formula & space group & theory & result \\
\hline
RbLaSiS$_4$ & Pnma, #62 & r²SCAN+rVV10 & volume of the unit cell (Z = 4) 739.2 Å³ \\
CsC$_2$ & I4/mmm, #139 & PET-MAD-S 1.6 (machine-learned potential) & unit-cell volume 179.1 Å³; number of atoms in the cell 6; volume per atom 29.85 Å³ \\
CuTcF$_7$ & C2/c, #15 & r²SCAN+U & unit-cell volume 551.5 Å³; number of formula units Z 4 \\
GdNi$_2$ & Fd$\bar{3}$m, #227 & DFT-r2SCAN & unit-cell volume 365.0 Å³; number of formula units Z 8; volume per atom 15.21 Å³ \\
bismuth orthophosphate & Cmmm, #65 & DFT-PBEsol & volume of the conventional unit cell 138.7 Å³; number of formula units Z 2 \\
Al$_2$Ga$_5$N$_4$As$_3$ & Imm2, #44 & r²SCAN+rVV10 & unit-cell volume (Z = 2) 429.0 Å³ \\
GaAlN2 & P3m1 & DFT-PBE & cell volume 134.6 Å³; number of atoms in the cell 12; volume per atom 11.22 Å³ \\
Ag$_3$Cu$_4$ & Cm, #8 & EAM (force field) & cell volume 198.7 Å³; number of atoms in the cell 14; volume per atom 14.20 Å³ \\
lead sulphide & Cmcm, #63 & DFT-r2SCAN & conventional cell volume (Z = 4) 213.5 Å³ \\
AgCu$_3$Au$_3$In & P$\bar{6}$m2, #187 & DFT-r2SCAN & volume of the unit cell (Z = 1) 127.5 Å³ \\
vanadyl molybdate & Amm2, #38 & vdW-DF-C09 & conventional cell volume (Z = 2) 172.2 Å³ \\
Magnéli phase purple tungsten oxide & - & DFT-PBE & volume of the unit cell (67 atoms) 903.8 Å³ \\
SrInAl$_2$Sb & P3m1, #156 & DFT-PBEsol & unit cell volume 137.6 Å³; number of atoms in the cell 5 \\
MoRu$_2$IrAl$_2$ & I4mm, #107 & DFT-PBEsol & unit cell volume (24 atoms) 326.3 Å³ \\
NbRu$_2$Co & Pmm2, #25 & SevenNet-l3i5 (machine-learned potential) & unit cell volume (Z = 2) 112.7 Å³; volume per atom 14.09 Å³ \\
RhCo₂KCl₈ & R3̄, #148 & r²SCAN+U+rVV10 & unit cell volume (hexagonal axes, 36 atoms) 841.0 Å³ \\
W$_2$S$_3$ & P2$_1$/m, #11 & DFT-PBEsol & volume of the unit cell (10 atoms) 159.6 Å³ \\
LiNO3 & R-3c & DFT-r2SCAN & unit-cell volume (hexagonal axes) 284.1 Å³; number of atoms in the cell 30 \\
BaThCd$_4$ & P6/mmm, #191 & DFT-r2SCAN & conventional cell volume 180.8 Å³; number of formula units Z 1 \\
InGa$_3$N$_2$As$_2$ & P3m1, #156 & DFT (LDA) & unit cell volume 138.4 Å³; number of atoms in the cell 8; volume per atom 17.30 Å³ \\
In$_5$N$_2$As$_3$ & R3m, #160 & PET-OMAD-S (machine-learned potential) & cell volume (hexagonal axes) 682.0 Å³; number of atoms in the cell 30; volume per atom 22.73 Å³ \\
Hf$_2$CPo & P6$_3$/mmc, #194 & DFT-PBEsol & volume of the conventional unit cell 143.5 Å³; number of formula units Z 2 \\
Ni2NbAl & Fm-3m & MS2 & cell volume 209.3 Å³; number of formula units Z 4; volume per atom 13.08 Å³ \\
BiSnMgLi₅ & Pmm2, #25 & DFT-HSE06 & unit cell volume (Z = 1) 152.4 Å³ \\